With r2SCAN meta-GGA, we obtain for IrGa in contact with β-Ga₂O₃(010) an interfacial energy of 1.13 J/m2. With r2SCAN meta-GGA, we obtain for Ti5Ga2Al (I4/mmm) a minimum titanium–gallium bond distance d_min of 2.78 Å and a minimum titanium–aluminum bond distance d_min of 2.83 Å. Calculations on the (102) facet of orthorhombic ScSbTe₃ (No. 62) (Sb (out of SbTe₃) termination above Te, 2 Te (out of SbTe₃), Sc and Te, from the bulk band edges) with r2SCAN+rVV10 yield a conduction band minimum below the vacuum level of 3.69 eV. Calculations on monoclinic Mn₂Se₃S (No. 6) (temperature: 300 K) with r2SCAN+rVV10 yield a frequency at 50% cumulative lattice thermal conductivity of 67 1/cm and a frequency at 90% cumulative lattice thermal conductivity of 115 1/cm. With HSE06+SOC, we obtain for free carriers (electrons) in monoclinic Bi₄V₂O₁₁ (bismuth vanadium oxide) (No. 8) a S (600 K, doping 1e+18 cm⁻³) of -593 uV/K, a S (600 K, doping 1e+19 cm⁻³) of -396 uV/K, a S (600 K, doping 1e+20 cm⁻³) of -209 uV/K and a S (600 K, doping 1e+21 cm⁻³) of -73 uV/K. Calculations on monoclinic CuTcI₆ (copper technetium iodide) (No. 12) with HSE06 hybrid DFT yield a calculated band gap of 0.16 eV. With rVV10, we obtain for trigonal TiSn₃S₃Se₅ (No. 156) (+1.6% strain applied along the [1-100] axis) (remark: without LO-TO splitting) a top zone-centre optical mode of 301 1/cm. With r2SCAN meta-GGA, we obtain for rhombohedral PdGaO₂ (palladium gallium oxide) (No. 166) a light transmittance τ_v of a 10 nm layer of 64 %, a width of the photon-energy range with hyperbolic dispersion of 0.87 eV and an interband ε_2 averaged over 800–2500 nm of 3.4. Calculations on Hf7B4C4 (Immm) with r2SCAN meta-GGA yield a N(E_F) with SOC of 0.16 per eV per atom and an atomisation energy per atom including spin-orbit effects of 7.49 eV/atom. Calculations on NbO2I (Pnma) with r2SCAN+rVV10 yield a band gap pressure coefficient of -60.4 meV/GPa, a calculated ∂E_g/∂(ln V) of 2.10 eV and a bulk modulus (K) of 34.8 GPa. Calculations on the Co₂MnSi(110)/ZnAl₂O₄(110) contact with r2SCAN+rVV10 with HSE06 band edges (remark: this method failed a lab check: a barrier's change between two metals on one substrate) yield a Schottky barrier Φ_n of 2.15 eV and a Schottky barrier Φ_p of 3.89 eV. With r2SCAN+rVV10, we obtain for orthorhombic intermetallic La₅GaBi₂ (No. 55) a size of the Bi NMR quadrupolar coupling C_Q of 85.1 MHz and a highest zero-field quadrupole resonance frequency of the Bi nuclei of 14.1 MHz. With r2SCAN shifted to the HSE06 gap, we obtain for Ce(BH4)3 (Fm-3c) a long-wavelength index of refraction of 1.50, a high-frequency dielectric constant of 2.25, a refractive index n (λ = 589 nm) of 1.51, an Abbe value of 52, a direct absorption onset at α = 1 μm⁻¹ of 4.29 eV and a calculated E_onset − E_g of 0.03 eV. With r2SCAN+rVV10 with HSE06 band edges, we obtain for a vanadium atom occupying a Cd lattice site in orthorhombic Hg₃CdS₄ (mercury cadmium sulfide) (No. 31) (remark: further charges may be stable) a no. of unpaired electrons for defect charge +3 of 0.00, a no. of unpaired electrons for defect charge +2 of 1 and a no. of unpaired electrons for defect charge +1 of 2. With r2SCAN meta-GGA, we obtain for cubic intermetallic NaCaPt₄ (No. 216) a ΔE_f of -0.80 eV/atom. With HSE06+SOC, we obtain for electrons in RbTl(SO4)2 (R32) a S (600 K, doping 1e+18 cm⁻³) of -644 uV/K, a S (600 K, doping 1e+19 cm⁻³) of -446 uV/K, a S (600 K, doping 1e+20 cm⁻³) of -252 uV/K and a S (600 K, doping 1e+21 cm⁻³) of -77 uV/K.